We ran r2SCAN on Sc2Ti3Ge4 in P21/c and found that its energy above the hull (EAH) is 0.0 meV/atom, its energy of cohesion is 5.04 eV per atom, its density of states at the Fermi level is 0.64 per eV per atom, its Sommerfeld constant without mass enhancement is 13.50 mJ/(mol K²) and its ρ_calc is 5.59 g/cm3.

We ran r2SCAN on Ni3Sn2 with Pt on 6 of 12 Ni sites and Bi on 2 of 8 Sn sites (remark: it fails the test of stability) and found that its volume change on formation from the elements is -12.80 %, its formation energy is -0.3194 eV/atom and its energy with respect to the most stable combination of other phases is 0.0900 eV/atom.

When Sc6Fe2Ir in Immm is calculated with r2SCAN, the energy above the hull (EAH) is 99 meV/atom, the energy of cohesion is 4.78 eV per atom, the density of states at the Fermi level is 0.86 per eV per atom, the Sommerfeld constant without mass enhancement is 18.36 mJ/(mol K²), the ρ_calc is 5.47 g/cm3 and the heat of formation with spin-orbit effects included is -0.265 eV per atom.

When Ni3O4 in C2/m is calculated with r²SCAN+U, the energy above the hull (EAH) is 57 meV/atom, the density of states at the Fermi level is 0.03 per eV per atom, the Sommerfeld constant without mass enhancement is 0.56 mJ/(mol K²) and the ρ_calc is 5.79 g/cm3.

We ran r2SCAN on Mg3Pd2Ag2 in C2/m and found that its energy above the hull (EAH) is 35 meV/atom, its energy of cohesion is 3.17 eV per atom, its density of states at the Fermi level is 0.27 per eV per atom, its Sommerfeld constant without mass enhancement is 4.48 mJ/(mol K²) and its ρ_calc is 7.16 g/cm3.

We ran r2SCAN on Cd2Si2P3As in C2 and found that its minimum optical phonon frequency ω_min at the Γ point (imaginary modes negative) is 63.78 cm⁻¹, its mean coefficient of linear thermal expansion at T = 300 K is 5.116 ppm/°C, its heat-capacity-weighted average of the mode Grüneisen parameters at 300 K is 0.746, its constant-pressure heat capacity (Cp) at 300 K is 173.60 J/(mol K) and its entropy at 298.15 K is 223.12 J/(mol K).

When Ca2Y5Fe2 in Cmce is calculated with r2SCAN, the energy above the hull (EAH) is 117 meV/atom, the energy of cohesion is 3.68 eV per atom, the density of states at the Fermi level is 0.91 per eV per atom, the Sommerfeld constant without mass enhancement is 19.35 mJ/(mol K²) and the ρ_calc is 3.81 g/cm3.

When Tl4ThTe4 in C2/m is calculated with r²SCAN+rVV10, the phonon entropy S_ph(50 K) is 146.7 J/(mol K), the phonon entropy S_ph(100 K) is 275.4 J/(mol K), the phonon entropy S_ph(200 K) is 423.0 J/(mol K), the phonon entropy S_ph(298 K) is 510.3 J/(mol K), the phonon entropy S_ph(600 K) is 666.9 J/(mol K) and the phonon entropy S_ph(1000 K) is 781.2 J/(mol K).